First-principles data

DFT (r2SCAN) gives rhombohedral Al2Cu15Ca2 [R-3m] an unscreened Drude plasma energy of 5.26 eV, a lowest unscreened intraband plasma energy over electric-field directions of 5.06 eV, an energy of the lowest-lying plasmon of 11.89 eV, a plasmonic quality factor −ε1/ε2 at 633 nm of 1.2, a solar-weighted absorptance of an optically thick sample of 22 % and a daylight transmittance of a 10 nm film of 34 %.

DFT-PBEsol predicts that UCo6Ge6 [P6/mmm] (remark: doubtful) has a magnetic moment of 0.2 μB per atom.

DFT (r2SCAN) gives tetragonal Cu3MgCa2As4 [P-4m2] an average interband dielectric loss factor ε″ over the 800–2500 nm band of 4.4.

DFT (r2SCAN) predicts that Ba4Nb2O9 [P63/m] has a hole effective mass mh* in the (001) plane of 6.2 m0 and a m*h,∥c of 7.6 m0.

DFT (r2SCAN) predicts that cubic BiGa3 [Pm-3m] has a reflectivity for light of wavelength 450 nm of 80 %, a reflectivity for light of wavelength 550 nm of 78 %, a reflectivity for light of wavelength 633 nm of 87 % and a reflectivity for light of wavelength 650 nm of 88 %.

hybrid DFT (HSE06) gives monoclinic CeBaSe4 [C2/m] a theoretical electronic band gap of 0.0 eV.

DFT (r2SCAN) gives tetragonal Al4AuPt3La2 [P-4m2] a real relative permittivity (n² − k²) at 633 nm of -8.3 and an imaginary part of the dielectric constant at a wavelength of 633 nm of 13.

DFT (r2SCAN) predicts that SrHfZrIr2 [I-4m2] has a Zr-site Vzz of 9.01 ×10²¹ V/m², an asymmetry parameter of the electric field gradient at Zr of 0.00, an abs(CQ) for Zr of 38.3 MHz and a highest Zr NQR frequency of 11.5 MHz.

DFT (r2SCAN) predicts that monoclinic PrDyO4H2 [Pm] (remark: 4f levels left out) has a ΔE_hull of 13 meV/atom and a density of 6.40 g/cm³.

DFT (r2SCAN) predicts that tetragonal Al4Rh5Mn [P4/mmm] has an elastic constant C11 of 354 GPa, an elastic constant C12 of 134 GPa, an elastic constant C13 of 133 GPa, an elastic constant C33 of 343 GPa, an elastic constant C44 of 119 GPa and an elastic constant C66 of 119 GPa.

HSE06+SOC predicts that orthorhombic La2Te2S [Cmc2_1] has a ni at 900 K of 3.4e+15 cm^-3.

DFT (r2SCAN) predicts that monoclinic OsSc3C4 [C2/m] has a ħω_p of 2.91 eV, a root mean square (RMS) electron velocity on the Fermi surface of 4.29 ×10⁵ m/s, a ρλ of 26.8 ×10⁻¹⁶ Ω m², a lowest Drude plasma frequency of 1.85 eV, a largest principal plasma frequency of 4.18 eV and a best-axis ρλ of 13.4 ×10⁻¹⁶ Ω m².

RPBE predicts that rhombohedral GaZn3Ni5As [R3m] (remark: −1.12 eV and −1.27 eV on other faces) has an E_ads of CO (RPBE) of -1.37 eV.

AM05 predicts that the Au_Ni defect (site 2 of 3) in rhombohedral Ni5Ba6O15 [R32] (1 in 5) has a net spin magnetic moment per cell of 3.052 μ_B and a highest spin moment of any atom of 1.474 μ_B.

DFT (r2SCAN) predicts that hexagonal SnZnSr [P6_3/mmc] has a Δa/a0 in percent at a ΔV/V0 of 1% of 0.21 and a % change in c per 1% change in cell volume of 0.59.

DFT (LDA) gives Cu2GaFeTe4 [I-4] an atomic volume of 25 A^3/atom.